First-principles data

Within DFT (r2SCAN), the (100) surface of V3Co (space group Pm-3n) (ending in half a plane of V over V2Co) is found to have a surface energy γ̄ (mean of top and bottom surfaces) of 3.24 J/m² and an average tensile surface stress (τ11 + τ22)/2 of 3.0 N/m.
The (100) surface of C15 ScIr2 (space group Fd-3m) (ending in Sc over 2 Ir and, on the other side, ending in 2 Ir over Sc) was studied in DFT (r2SCAN), where its surface energy γ̄ (mean of top and bottom surfaces) equals 2.32 J/m² and its average tensile surface stress (τ11 + τ22)/2 equals 2.5 N/m.
a Sn4Ir4Sr3(100) slab (space group I-43m) (terminated by 2 Ir, with 2 Sn beneath and, on the other side, terminated by 3 Sr, with 2 Ir beneath) was studied in DFT (r2SCAN), where its surface energy γ̄ (mean of top and bottom surfaces) equals 1.28 J/m² and its average tensile surface stress (τ11 + τ22)/2 equals 0.1 N/m.
Within DFT (r2SCAN), a Hf3Ge2(110) slab (space group P4/mbm) (Hf-terminated, with 2 Hf beneath and, on the other side, Ge-terminated, with Hf2Ge2 beneath) is found to have a surface energy γ̄ (mean of top and bottom surfaces) of 2.23 J/m² and an average tensile surface stress (τ11 + τ22)/2 of 2.2 N/m.
a V3S4(10-10) slab (space group P63/m) (V-terminated, with S beneath and, on the other side, S-terminated, with S and VS beneath) was studied in DFT (r2SCAN), where its surface energy γ̄ (mean of top and bottom surfaces) equals 0.76 J/m² and its average tensile surface stress (τ11 + τ22)/2 equals 0.5 N/m.
Within r2SCAN+rVV10, an AlIn2Sb3(001) slab (space group I-4m2) (terminated by a half-occupied layer of In, with Sb and In beneath and, on the other side, terminated by a half-occupied layer of In, with Sb and Al beneath) is found to have a surface energy γ̄ (mean of top and bottom surfaces) of 0.73 J/m², an onset of empty surface states below the bulk CB edge of 0.12 eV and an average tensile surface stress (τ11 + τ22)/2 of 0.5 N/m.
Within DFT (r2SCAN), a hexagonal Laves phase Al2Zr(10-11) slab (terminated by 2 Al, with Al beneath and, on the other side, Zr-terminated, with ZrAl beneath) is found to have a surface energy γ̄ (mean of top and bottom surfaces) of 1.83 J/m² and an average tensile surface stress (τ11 + τ22)/2 of 2.4 N/m.
a MoTi3N4(210) slab (space group Pm-3m) (terminated by a half-occupied layer of Ti2N2, with TiMoN2 beneath) was studied in DFT (r2SCAN), where its surface energy γ̄ (mean of top and bottom surfaces) equals 2.07 J/m² and its average tensile surface stress (τ11 + τ22)/2 equals 2.1 N/m.
a Ca4As2S(100) slab (space group I-42d) (terminated by a half-occupied layer of Ca, with As beneath and, on the other side, terminated by a half-occupied layer of Ca, with 2 S beneath) was studied in DFT (r2SCAN), where its surface energy γ̄ (mean of top and bottom surfaces) equals 0.66 J/m², its onset of empty surface states below the bulk CB edge equals 0.14 eV and its average tensile surface stress (τ11 + τ22)/2 equals 0.3 N/m.
a MoWSe4(0001) slab (space group P-6m2) (Se-terminated, with Mo beneath and, on the other side, Se-terminated, with W beneath) was studied in r2SCAN+rVV10, where its surface energy γ̄ (mean of top and bottom surfaces) equals 0.19 J/m², its E_cleav equals 24.1 meV/Å^2 and its average tensile surface stress (τ11 + τ22)/2 equals 0.1 N/m.
Within DFT (r2SCAN), an InZr(100) slab (space group P4/mmm) (In-terminated, with Zr beneath and, on the other side, Zr-terminated, with In beneath) is found to have a surface energy γ̄ (mean of top and bottom surfaces) of 1.68 J/m² and an average tensile surface stress (τ11 + τ22)/2 of 0.9 N/m.
Within DFT (r2SCAN), the (001) surface of Ti8C4O3 (space group C2/m) (ending in Ti4C3O over Ti4CO2 and, on the other side, ending in Ti4CO2 over Ti4C3O) is found to have a surface energy γ̄ (mean of top and bottom surfaces) of 1.75 J/m² and an average tensile surface stress (τ11 + τ22)/2 of 3.6 N/m.
a CoFe6Si(001) slab (space group P4/mmm) (FeSi-terminated, with 2 Fe beneath and, on the other side, terminated by 2 Fe, with FeCo beneath) was studied in DFT (r2SCAN), where its surface energy γ̄ (mean of top and bottom surfaces) equals 2.26 J/m² and its average tensile surface stress (τ11 + τ22)/2 equals 1.7 N/m.
a NiBaO2(111) slab (space group Cmcm) (terminated by a half-occupied layer of Ba, with O beneath) was studied in r2SCAN+U, where its surface energy γ̄ (mean of top and bottom surfaces) equals 1.13 J/m², its onset of empty surface states below the bulk CB edge equals 0.68 eV and its average tensile surface stress (τ11 + τ22)/2 equals 0.7 N/m.
Within DFT (r2SCAN), a Rh2ScSi2(001) slab (space group I4/mmm) (Sc-terminated, with Si beneath and, on the other side, Si-terminated, with 2 Rh beneath) is found to have a surface energy γ̄ (mean of top and bottom surfaces) of 1.63 J/m² and an average tensile surface stress (τ11 + τ22)/2 of -0.4 N/m.
Within DFT (r2SCAN), the (0001) surface of HoPtIn (space group P-62m) (ending in Pt2In3 over Ho3Pt and, on the other side, ending in Ho3Pt over Pt2In3) is found to have a surface energy γ̄ (mean of top and bottom surfaces) of 1.40 J/m² and an average tensile surface stress (τ11 + τ22)/2 of 1.1 N/m.
Within DFT (r2SCAN), a Sn3Zn3Cu6Se4S8(010) slab (space group Cm) (Zn3Sn3Se4S2-terminated, with Cu6S6 beneath and, on the other side, Cu6S6-terminated, with Zn3Sn3Se4S2 beneath) is found to have a surface energy γ̄ (mean of top and bottom surfaces) of 0.50 J/m² and an average tensile surface stress (τ11 + τ22)/2 of 0.4 N/m.
Within DFT (r2SCAN), an Al2Co3Mo(100) slab (space group P4/mmm) (terminated by a half-occupied layer of Co, with MoAl2 beneath) is found to have a surface energy γ̄ (mean of top and bottom surfaces) of 3.10 J/m² and an average tensile surface stress (τ11 + τ22)/2 of 2.2 N/m.
a Ta5S8(0001) slab (space group P63/mmc) (Ta-terminated, with 4 S beneath and, on the other side, terminated by 4 S, with 4 Ta beneath) was studied in DFT (r2SCAN), where its surface energy γ̄ (mean of top and bottom surfaces) equals 1.07 J/m² and its average tensile surface stress (τ11 + τ22)/2 equals -0.4 N/m.
Within r2SCAN+rVV10, the (10-11) surface of InGaAsP (space group R3m) (ending in As over Ga and, on the other side, ending in In over P) is found to have a surface energy γ̄ (mean of top and bottom surfaces) of 0.89 J/m² and an average tensile surface stress (τ11 + τ22)/2 of 1.0 N/m.
Within DFT (r2SCAN), a Heusler InPd2Sc(100) slab (terminated by 2 Pd, with ScIn beneath and, on the other side, ScIn-terminated, with 2 Pd beneath) is found to have a surface energy γ̄ (mean of top and bottom surfaces) of 1.60 J/m² and an average tensile surface stress (τ11 + τ22)/2 of 1.9 N/m.
The (111) surface of Ta3Zn2N (space group P4132) (ending in Zn over Ta3N and, on the other side, ending in 3 Zn over 3 Ta) was studied in DFT (r2SCAN), where its surface energy γ̄ (mean of top and bottom surfaces) equals 2.67 J/m² and its average tensile surface stress (τ11 + τ22)/2 equals 1.9 N/m.
Within DFT (r2SCAN), a CaGe4O9(001) slab (space group C2) (O-terminated, with GeO2 and Ge beneath and, on the other side, O-terminated, with Ge beneath) is found to have a surface energy γ̄ (mean of top and bottom surfaces) of 1.36 J/m², an occupied surface-state energy relative to the VBM of 1.03 eV, an onset of empty surface states below the bulk CB edge of 0.81 eV and an average tensile surface stress (τ11 + τ22)/2 of 1.8 N/m.
Within DFT (r2SCAN), the (10-11) surface of Ba4Mn3ScO12 (space group R-3m) (ending in Ba over O and, on the other side, ending in Sc over Ba) is found to have a surface energy γ̄ (mean of top and bottom surfaces) of 1.09 J/m² and an average tensile surface stress (τ11 + τ22)/2 of 0.1 N/m.